{"compound": "Zr2OS", "space_group": "#194", "method": "rSCAN", "N(E) within ~0.2 eV of EF [states/eV per atom]": 0.356}
{"compound": "Li5Ni2P3O12", "space_group": "#2", "method": "r2SCAN+U", "maximum local moment m_max [Bohr magnetons]": 1.74, "μ0M [T]": 0.00, "lowest energy among non-FM spin configurations, referenced to FM [meV per magnetic atom]": -1}
{"compound": "GeS2", "space_group": "#137", "system": "Yb at the Ge position", "method": "r2SCAN+rVV10 with HSE06 band edges", "remark": "further charges may be stable", "PL band width W(300 K) for electron capture by the 0 state [eV]": 0.25}
{"compound": "SnZn5Ce2", "space_group": "#63", "method": "r2SCAN meta-GGA", "energy width ΔE of the hyperbolic window [eV]": 0.00, "⟨ε2^inter⟩ (800–2500 nm)": 36}
{"compound": "HfScCa2As4", "space_group": "#10", "method": "r2SCAN meta-GGA", "400–700 nm absorption cross section per volume of a sphere in water in the small-particle limit [μm²/μm³]": 19, "700–1350 nm absorption cross section per volume of a sphere in water in the small-particle limit [μm²/μm³]": 8.0}
{"compound": "TiIrCoAl", "space_group": "P4mm", "system": "neutral Ir vacancy, 32-atom cell, from the pure elements", "method": "DFT (PBEsol)", "defect formation enthalpy ΔHf [eV]": 1.5}
{"compound": "Ca(OH)2/BiBrTe heterobilayer", "method": "HSE06 with r2SCAN's spin-orbit shift", "theoretical bandgap of BiBrTe [eV]": 1.41, "theoretical bandgap of Ca(OH)2 [eV]": 5.13}
{"compound": "ScCu2Ge2", "space_group": "P4/nmm", "method": "r2SCAN meta-GGA", "electron occupation of the 3d subshell per scandium atom": 1.9, "Sc 3d-band center vs. EF (occupied states) [eV]": -2.13, "electron occupation of the 3d subshell per copper atom": 9.7, "Cu 3d-band center vs. EF (occupied states) [eV]": -3.76, "electron occupation of the 4s subshell per germanium atom": 1.5, "Ge 4s-band center vs. EF (occupied states) [eV]": -9.12}
{"compound": "C19H14O2", "space_group": "#2", "method": "r2SCAN+rVV10", "valence-band separation Ev1 − Ev2 [eV]": 0.00}
{"compound": "SnHfSrS5", "space_group": "#12", "method": "r2SCAN meta-GGA", "D_calc [g cm⁻³]": 4.85, "E_coh per atom [eV/atom]": 4.75}
{"compound": "Ga4Pt2SrBa", "space_group": "#38", "method": "r2SCAN meta-GGA", "elastic stiffness constant C11 [GPa]": 98.0, "elastic stiffness constant C12 [GPa]": 65.1, "elastic stiffness constant C13 [GPa]": 41.3, "elastic stiffness constant C22 [GPa]": 132, "elastic stiffness constant C23 [GPa]": 36.6, "elastic stiffness constant C33 [GPa]": 79.4}
{"compound": "PtSeS/PtSTe heterobilayer", "method": "r2SCAN+rVV10 with HSE06 band edges", "conduction-band edge of PtSeS above that of PtSTe [eV]": -0.519}
{"compound": "W3La2O12", "space_group": "#2", "method": "r2SCAN0", "ΔHf [eV/atom]": -2.8, "experiment": "W3La2O12 (C2/c): formation enthalpy = -4540 kJ/mol"}
{"compound": "AlSiCN", "space_group": "#156", "system": "+2.4% biaxial strain in the (0001) plane", "method": "DFT-LDA", "lowest zone-center optical phonon frequency (negative if imaginary) [cm^-1]": 250.5, "mean high-frequency relative permittivity": 5.796, "static refractive index n(0) averaged over directions": 2.408, "extraordinary minus ordinary refractive index": -0.022}
{"compound": "Ni3Ca2Sr2C5", "space_group": "#12", "method": "r2SCAN meta-GGA", "absorptive part of the interband relative permittivity at 3 eV": 7.0, "absorptive part of the interband relative permittivity at 5 eV": 3.6}
{"compound": "Ni2Fe5", "space_group": "#139", "method": "r2SCAN+DMFT at 600 K with a fixed double counting", "proportion of states on the magnetic ions at the poorer edge of the DMFT band gap, defined as 0 if the gap is absent or set by a broad band [%]": 0.00, "site-averaged persistent magnetic moment μ_Fe in DMFT [Bohr magnetons]": 1.90}
{"compound": "Cs2Pb2Po(CO3)F2", "space_group": "P-6m2", "method": "r2SCAN meta-GGA", "ΔHf [eV/atom]": -1.8}
{"compound": "Bi3SeS3", "space_group": "#11", "method": "HSE06 with spin–orbit coupling", "undoped σ/τ along the least conducting axis at 300 K [×10¹⁸ per Ω m s]": 53, "undoped σ/τ along the least conducting axis at 600 K [×10¹⁸ per Ω m s]": 49, "undoped σ/τ along the least conducting axis at 900 K [×10¹⁸ per Ω m s]": 46}
{"compound": "MgCu2O4", "space_group": "#141", "system": "at 600 K", "method": "r2SCAN meta-GGA", "lattice thermal conductivity κL in the a direction [W/m·K]": 17, "LTC along the b-axis [W/m·K]": 17, "lattice thermal conductivity κl in the c direction [W/m·K]": 2.8}
{"compound": "FeSiB", "space_group": "Cmcm", "method": "r2SCAN meta-GGA", "spontaneous volume magnetostriction ωs relative to the non-magnetic state [%]": 7.77, "magnetic deformation ΣM [%]": 1.84}
{"compound": "Ba3LaNb3O12", "space_group": "R3m", "method": "r2SCAN meta-GGA", "energy above hull (E_hull) [meV per atom]": 49, "E_coh per atom [eV/atom]": 6.57, "D_calc [g cm⁻³]": 6.42}
{"compound": "CuLaBaSe3", "space_group": "#62", "method": "HSE06 hybrid DFT", "optical dielectric constant": 6.21, "optical index n": 2.49, "linear birefringence": 0.150, "sub-bandgap reflectance": 0.183, "electronic polarizability αe [Å³ per formula unit]": 25.1}
{"compound": "PtLi2F6", "space_group": "#136", "method": "r2SCAN meta-GGA", "average net Bader charge per Li atom [e]": 0.92, "average net Bader charge per Pt atom [e]": 2.04, "average net Bader charge per F atom [e]": -0.65}
{"compound": "Nb3TiCN3", "space_group": "#221", "method": "HISS", "N(E) within ~0.4 eV of EF [states/eV per atom]": 0.362}
{"compound": "Sc4GeTe2", "space_group": "#122", "method": "r2SCAN meta-GGA", "remark": "the magnetic order is undecided", "maximum local moment m_max [Bohr magnetons]": 0.19, "μ0M [T]": 0.00, "magnitude of the spin polarization at the Fermi level [%]": 0.00, "lowest energy among non-FM spin configurations, referenced to FM [meV per magnetic atom]": -0.8}
{"compound": "NiCu3Br8", "space_group": "#12", "method": "r2SCAN+U+rVV10", "mh* along c [m₀]": 2.1, "mh* (∥ b) [m₀]": 2.5, "mh* normal to the bc plane [m₀]": 25}
{"compound": "EuNaRb2Cl6", "space_group": "#225", "method": "r2SCAN+rVV10", "electron effective mass mn* (density of states) [m₀]": 3.3, "Nc at 300 K [cm^-3]": 1.5e+20, "opposite-spin CB edge relative to the overall CB minimum [eV]": 4.01, "effective mass (holes) [m₀]": 4.1, "hole density-of-states effective mass [m₀]": 5.7, "VB effective density of states at 300 K [cm^-3]": 3.4e+20}
{"compound": "ScYSe3", "space_group": "#12", "system": "antisite Sc on the Y sublattice, in the growth that favours it most", "method": "r2SCAN+rVV10 with HSE06 band edges", "formation energy at the VBM for charge state 0 [eV]": -0.02}
{"compound": "Zr3P2", "space_group": "Pnma", "method": "r2SCAN meta-GGA", "density of states at the Fermi level [per eV per atom]": 0.47}
{"compound": "Ga3N2As", "space_group": "R3", "method": "rSCAN", "theoretical band gap [eV]": 0.0}
{"compound": "Ba4PdCu", "space_group": "P2/m", "method": "r2SCAN+rVV10", "compression modulus [GPa]": 13}
{"compound": "Ca4TbO10B3", "space_group": "#8", "method": "r2SCAN meta-GGA", "remark": "without LO-TO splitting", "maximum zone-center phonon frequency (no LO-TO splitting) [cm^-1]": 1354}